r2SCAN+rVV10 shifted to the HSE06 gap run on LiAuGa2Te4 (space group I-4) finished: refractive index at 589 nm (across c) = 3.73, refractive index at 589 nm (along c) = 3.72
r2SCAN shifted to the HSE06 gap run on Ba2PdH4 (space group Pnma) finished: refractive index at 589 nm (along a) = 2.82, refractive index at 589 nm (along b) = 2.94, refractive index at 589 nm (along c) = 2.77
r2SCAN+rVV10 shifted to the HSE06 gap run on TlAg2CdCl8 (space group P2/m) finished: refractive index at 589 nm (along b) = 1.83, refractive index at 589 nm (at 36° from c) = 2.30, refractive index at 589 nm (at 41° from a) = 3.17
r2SCAN shifted to the HSE06 gap run on calcium pyroniobate (space group Cmc2_1) finished: refractive index at 589 nm (along a) = 2.10, refractive index at 589 nm (along b) = 2.11, refractive index at 589 nm (along c) = 2.13; vs experiment: Ca2Nb2O7 (P21): refractive index = 1.97 (single crystal, least principal value); Ca2Nb2O7 (phase not stated): refractive index = 2.17 (single crystal, greatest principal value)
r2SCAN+rVV10 shifted to the HSE06 gap run on Tl2CaCdCl6 (space group P4mm) finished: refractive index at 589 nm (across c) = 1.89, refractive index at 589 nm (along c) = 1.88
r2SCAN+rVV10 shifted to the HSE06 gap run on C14H14N4O2 (space group P-1) finished: refractive index at 589 nm (at 37° from b) = 1.68, refractive index at 589 nm (at 28° from a) = 1.79, refractive index at 589 nm (at 38° from c) = 1.94
r2SCAN shifted to the HSE06 gap run on ZnHfTeO6 (space group P-31c) finished: refractive index at 589 nm (across c) = 2.06, refractive index at 589 nm (along c) = 1.93
r2SCAN shifted to the HSE06 gap run on Sr6CrN5 (space group P6_3/mcm) finished: refractive index at 589 nm (across c) = 2.29, refractive index at 589 nm (along c) = 4.03
r2SCAN+rVV10 shifted to the HSE06 gap run on Cs4US4 (space group I-42m) finished: refractive index at 589 nm (across c) = 1.89, refractive index at 589 nm (along c) = 1.90
r2SCAN+rVV10 shifted to the HSE06 gap run on Cs2GeOSeS (space group C2/m) finished: refractive index at 589 nm (along b) = 1.82, refractive index at 589 nm (at 52° from c) = 1.92, refractive index at 589 nm (at 11° from a) = 2.07
r2SCAN+rVV10 shifted to the HSE06 gap run on HgZnSe2 (space group Cm) finished: refractive index at 589 nm (along b) = 2.96, refractive index at 589 nm (along a) = 2.97, refractive index at 589 nm (perpendicular to the ab plane) = 3.05
r2SCAN+U shifted to the HSE06 gap run on ZnFeSi2O6 (space group C2/c) finished: refractive index at 589 nm (at 8° from a) = 1.72, refractive index at 589 nm (along b) = 1.73, refractive index at 589 nm (nearly perpendicular to the ab plane) = 1.77
r2SCAN+rVV10 shifted to the HSE06 gap run on BaLaCuS3 (space group Pnma) finished: refractive index at 589 nm (along a) = 2.63, refractive index at 589 nm (along b) = 2.63, refractive index at 589 nm (along c) = 2.54
r2SCAN+rVV10 shifted to the HSE06 gap run on C8H16CaO9P2 (space group C2/c) finished: refractive index at 589 nm (at 51° from c) = 1.55, refractive index at 589 nm (along b) = 1.68, refractive index at 589 nm (at 37° from a) = 1.74
r2SCAN+U shifted to the HSE06 gap run on CrBO3 (space group R-3c) finished: refractive index at 589 nm (across c) = 2.04, refractive index at 589 nm (along c) = 1.96
r2SCAN shifted to the HSE06 gap run on K2UO4 (space group Pbam) finished: refractive index at 589 nm (along a) = 1.75, refractive index at 589 nm (along b) = 1.85, refractive index at 589 nm (along c) = 1.95
r2SCAN+U shifted to the HSE06 gap run on FeZrF6 (space group P-1) finished: refractive index at 589 nm (at 37° from b) = 1.49, refractive index at 589 nm (at 42° from a) = 1.51, refractive index at 589 nm (at 44° from c) = 1.51
r2SCAN shifted to the HSE06 gap run on Ce3As2N2 (space group C2/m) finished: refractive index at 589 nm (nearly perpendicular to the ab plane) = 3.41, refractive index at 589 nm (along b) = 3.81, refractive index at 589 nm (at 9° from a) = 3.66
r2SCAN+rVV10 shifted to the HSE06 gap run on C27H18Br2 (space group C2) finished: refractive index at 589 nm (nearly perpendicular to the bc plane) = 1.76, refractive index at 589 nm (along b) = 1.94, refractive index at 589 nm (at 6° from c) = 1.95
r2SCAN shifted to the HSE06 gap run on SrCaMgF6 (space group P-31c) finished: refractive index at 589 nm (across c) = 1.41, refractive index at 589 nm (along c) = 1.39
r2SCAN+rVV10 shifted to the HSE06 gap run on CdSnCl4 (space group P2/m) finished: refractive index at 589 nm (nearly perpendicular to the bc plane) = 2.02, refractive index at 589 nm (along b) = 2.10, refractive index at 589 nm (at 6° from c) = 2.13
r2SCAN shifted to the HSE06 gap run on Ba5(O2)(PO4)3 (space group P6_3/m) finished: refractive index at 589 nm (across c) = 1.68, refractive index at 589 nm (along c) = 1.73
r2SCAN+U shifted to the HSE06 gap run on AlCrMoO6 (space group P4_2nm) finished: refractive index at 589 nm (across c) = 2.70, refractive index at 589 nm (along c) = 2.72
r2SCAN shifted to the HSE06 gap+SOC run on ThMgIr2H6 (space group R-3m) finished: refractive index at 589 nm (across c) = 4.79, refractive index at 589 nm (along c) = 4.25